Simulation summary

Calculations on Cd substituting for Mg (8-fold site) in Mg5Au3 [P63/mcm] (1 in 20) with PBEsol yield a substitution energy of 0.37 eV.